Simulation summary

Na3Sc2SbSe6 (C2/m) by r2SCAN → calculated direct gap Eg,dir with spin-orbit coupling included 2.12 eV
KTlHgSe2 (Pccm) by r2SCAN+rVV10 → calculated direct gap Eg,dir with spin-orbit coupling included 1.64 eV
Ca2PtO4 (Pbca) by r2SCAN → calculated direct gap Eg,dir with spin-orbit coupling included 1.18 eV
Br4HgPbTl2 (C2/m) by r2SCAN+rVV10 → calculated direct gap Eg,dir with spin-orbit coupling included 2.14 eV
CdClTeTl (P3m1) by r2SCAN+rVV10 → calculated direct gap Eg,dir with spin-orbit coupling included 1.83 eV
AuBaFSe (Cmme) by r2SCAN → calculated direct gap Eg,dir with spin-orbit coupling included 1.83 eV
As4MgSn2Zn (I-4) by r2SCAN+rVV10 → calculated direct gap Eg,dir with spin-orbit coupling included 0.55 eV
AuCaS3Sc (Cmcm) by r2SCAN → calculated direct gap Eg,dir with spin-orbit coupling included 2.00 eV
Mg4STe3 (Pmn2_1) by r2SCAN+rVV10 → calculated direct gap Eg,dir with spin-orbit coupling included 2.89 eV
C6H16I2N2Pd (C2/c) by r2SCAN+rVV10 → calculated direct gap Eg,dir with spin-orbit coupling included 1.81 eV
BaCaSn (P6_3mc) by r2SCAN → calculated direct gap Eg,dir with spin-orbit coupling included 0.57 eV
Pb2Rb2SSe2 (C2/m) by r2SCAN+rVV10 → calculated direct gap Eg,dir with spin-orbit coupling included 1.12 eV
LaMgNaO6Po (P2_1/m) by r2SCAN → calculated direct gap Eg,dir with spin-orbit coupling included 1.80 eV
F8HgLi2Pd (Cmmm) by r2SCAN → calculated direct gap Eg,dir with spin-orbit coupling included 1.85 eV
PbZrS3 (Pnma) by r2SCAN → calculated direct gap Eg,dir with spin-orbit coupling included 1.58 eV
InLa2O6Tl (P2_1/c) by r2SCAN → calculated direct gap Eg,dir with spin-orbit coupling included 2.13 eV
TlAsO2 (Cc) by r2SCAN+rVV10 → calculated direct gap Eg,dir with spin-orbit coupling included 2.81 eV
C2H6Cl4STe (P21/c) by r2SCAN+rVV10 → calculated direct gap Eg,dir with spin-orbit coupling included 2.52 eV
AgBr6Ta (C2/m) by r2SCAN+rVV10 → calculated direct gap Eg,dir with spin-orbit coupling included 0.98 eV
H6HfRb2 (Ama2) by r2SCAN → calculated direct gap Eg,dir with spin-orbit coupling included 3.40 eV
C22H18Cu4I4N4S2 (P-1) by r2SCAN+rVV10 → calculated direct gap Eg,dir with spin-orbit coupling included 1.26 eV
IrLuO6Sr3 (R-3c) by r2SCAN → calculated direct gap Eg,dir with spin-orbit coupling included 2.72 eV
TeSO4 (Cc) by r2SCAN → calculated direct gap Eg,dir with spin-orbit coupling included 3.53 eV
Cs2BaIn2I6 (C2/m) by r2SCAN+rVV10 → calculated direct gap Eg,dir with spin-orbit coupling included 2.59 eV